| compound | symmetry | theory | wavelength of the reflectance dip [nm] | minimum reflectance of the dip [%] |
|---|---|---|---|---|
| Ba2Pd2Ga | Immm | r²SCAN | 430 | 39 |